DFT results

Crystal  Functional  κ_lat (a axis, 300 K, HSE06 BTE) [W m⁻¹ K⁻¹]  κ_L along b at 300 K (BTE, HSE06) [W m⁻¹ K⁻¹]  HSE06 κ_ph(300 K) along the crystallographic c axis from the Peierls–Boltzmann equation [W m⁻¹ K⁻¹]  Cutoff MFP giving half of the total lattice thermal conductivity at 300 K by the BTE with the HSE06 hybrid functional [nm]  Mean lattice contribution to the thermal conductivity at 300 K with all elements monoisotopic (Boltzmann equation, HSE06) [W m⁻¹ K⁻¹]  Four-phonon scattering rate normalized to the total rate for heat-carrying phonons at 300 K (BTE at the HSE06 level) [%]
kesterite-type Ag2ZnGeS4  HSE06  1.15  1.15  0.99  32.9  1.10  30.0